DFT results

Calculations on HfTi$_2$N$_3$ (space group #71) with linear response in r²SCAN yield a λ$_e$-ph of 0.81. With LDA, we obtain for ordered GeSe$_{0.5}$Te$_{0.5}$ (space group #160) a cell volume per atom of 25.1 Å^3/atom. With HSE06, we obtain for Tl$_4$O$_3$ (space group #11) a computed band gap of 1.27 eV. Calculations on K3AgCu2F9 (space group P-3m1) with r²SCAN yield a distance between the nearest copper and fluorine atoms of 1.93 Å, a distance between the nearest silver and fluorine atoms of 2.25 Å and a distance between the nearest potassium and fluorine atoms of 2.85 Å. Calculations on CrMn$_2$Pd (space group #225) with LDA (remark: doubtful) yield a cell volume per atom of 12.2 Å^3/atom. Calculations on ordered PtIn$_{0.5}$Al$_{0.5}$ (space group #47) with r²SCAN yield a real permittivity ε′ at 633 nm of -7.3 and an imaginary part of the dielectric function at 633 nm of 17. Calculations on NpHCl2 (space group P63/mmc) with r²SCAN+rVV10 yield an energy above the ground-state hull of 9 meV per atom, a cohesive energy of 4.35 eV per atom, a mass per unit volume of 6.05 g/cm^3 and a formation energy per atom including spin-orbit coupling of -1.830 eV per atom. Calculations on Ni3Cu4Au2 (space group C2/m) with r²SCAN yield an E$_f$ of 0.04 eV per atom. Calculations on ZrNbV$_4$Ir$_2$ (space group #6) with MS1 yield a DOS within ~0.4 eV of E$_F$ of 0.748 states/eV per atom. Calculations on GdTiO$_3$ (space group #62) with HSE06 yield a computed band gap of 2.06 eV. With HSE06, we obtain for K3IrCl7 (space group Cm) a largest absolute integrated magnetization in any Ir atomic sphere of 0.57 μ_B. With r²SCAN+SOC, we obtain for HfSiSe (space group P4/nmm) (remark: The undoped crystal's own electrons and holes change the coefficient by 10 μV/K or more up to 10²¹ per cm³ at 300 K, up to 10²¹ at 600 K and up to 10²¹ at 900 K, and the second set's often at heavier doping and lower temperature too. Those values, of which some even have their sign reversed, hang on the overlap, and on giving electrons and holes the same relaxation time. r2SCAN can close a real gap. HSE06 gives these bands no gap) an intrinsic S$_{aa}$(600 K) of -3 μV K⁻¹, an intrinsic S$_{aa}$(900 K) of 0 μV K⁻¹, a Seebeck tensor component S$_{cc}$ at 300 K without doping of -35 μV K⁻¹, a Seebeck tensor component S$_{cc}$ at 600 K without doping of -50 μV K⁻¹ and a Seebeck tensor component S$_{cc}$ at 900 K without doping of -48 μV K⁻¹. Calculations on ordered BaSe$_{0.75}$Te$_{0.25}$ (space group #47) with r²SCAN yield a hole eff. mass (directional harmonic avg.) of 0.516 m0. Calculations on CaLaIrCu (space group #38) with r²SCAN yield an EFG tensor eigenvalue V$_{zz}$ for Ca of 1.49 ×10²¹ V/m², an asymmetry parameter η of the Ca EFG tensor of 0.53, a Ca quadrupolar coupling constant C$_Q$ (absolute value) of 1.47 MHz, a highest pure quadrupole resonance frequency of calcium of 0.305 MHz and an EFG tensor eigenvalue V$_{zz}$ for La of -3.86 ×10²¹ V/m². With r²SCAN, we obtain for Ni$_2$Rh$_9$Pt (space group #123) a nearest-neighbour Rh–Rh distance of 2.64 Å, a distance between the nearest nickel and rhodium atoms of 2.65 Å and a distance between the nearest rhodium and platinum atoms of 2.67 Å. Calculations on Fe$_3$Pd$_5$ (space group #65) with r²SCAN yield a per-axis rms displacement of Fe atoms from equilibrium at 298 K of 0.087 Å and a per-axis rms displacement of Pd atoms from equilibrium at 298 K of 0.076 Å.